| Crystal | Symmetry | Functional | Result |
|---|---|---|---|
| La3ScO6 | R-3 | GGA-PBE | unit cell volume (hexagonal axes) 1003 Å³; number of atoms in the cell 60 |
| cubic Sc2MgRe | Fm-3m | r²SCAN | unit cell volume (Z = 4) 301.9 Å³ |
| LiMg2AlF8 | P312 | r²SCAN | unit cell volume (36 atoms) 360.7 Å³ |
| hexagonal Ti2OS | P63/mmc | GGA-PBE | unit cell volume (Z = 2) 99.44 Å³ |
| orthorhombic C2N2O | Pbca | rVV10 | unit cell volume 580.3 Å³; number of atoms in the cell 40; volume per atom 14.51 Å³ |
| tetragonal Rh3Ni4 | I4/mmm | GGA-PBEsol | unit cell volume 166.2 Å³; number of atoms in the cell 14 |
| orthorhombic In2AlAs3 | Imm2 | GGA-PBEsol | unit cell volume 314.6 Å³; number of formula units Z 2; volume per atom 26.21 Å³ |
| CsBrF | I4/mmm | DFT-LDA | unit cell volume (Z = 4) 330.9 Å³ |
| SrTiIrGa | F-43m | r²SCAN | unit cell volume (Z = 4) 287.9 Å³; volume per atom 17.99 Å³ |
| SnSi3Ge4 | P-4m2 | GFN1-xTB (tight binding) | unit cell volume 193.5 Å³; number of formula units Z 1; volume per atom 24.19 Å³ |
| MgCd3Te4 | Amm2 | r²SCAN+rVV10 | unit cell volume 548.5 Å³; number of formula units Z 2 |
| rhombohedral AgCuBr2 | R3m | GGA-PBE | unit cell volume (hexagonal axes) 323.8 Å³; number of atoms in the cell 12 |
| GeSiCSn | R3m | MACE-MPA-0 (machine-learned potential) | unit cell volume (hexagonal axes) 226.1 Å³; number of formula units Z 3; volume per atom 18.85 Å³ |
| orthorhombic Mg2In | Pnma | r²SCAN | unit cell volume 269.8 Å³; number of formula units Z 4 |
| Zr2PdAl3 | R-3m | HSE12s | unit cell volume (hexagonal axes) 311.0 Å³; number of atoms in the cell 18 |
| cubic arsenic dioxide | Im-3m | rVV10 | unit cell volume (36 atoms) 442.1 Å³ |
| cubic PtBiS | P213 | HSE | unit cell volume (12 atoms) 252.3 Å³ |
| hexagonal Zr2Se | P63/mmc | GGA-PBEsol | unit cell volume 126.8 Å³; number of formula units Z 2 |
| monoclinic HfZrTiS3Se3 | Cm | rev-vdW-DF2 | unit cell volume (Z = 2) 405.0 Å³ |
| zabuyelite (lithium carbonate) | C2/c | r²SCAN0 | unit cell volume 227.0 Å³; number of atoms in the cell 24 |
| Ba4Zr3O10 | I4/mmm | r²SCAN | unit cell volume (Z = 2) 534.8 Å³ |
| trigonal LiAg2 | P-3m1 | PET-OMat-S (machine-learned potential) | unit cell volume 50.66 Å³; number of formula units Z 1 |
| layered perovskite Rb2NiF4 | - | r²SCAN+rVV10 | unit cell volume (14 atoms) 223.4 Å³ |
| Sr3Pd3Cd | Cmcm | r²SCAN | unit cell volume 731.9 Å³; number of formula units Z 4; volume per atom 26.14 Å³ |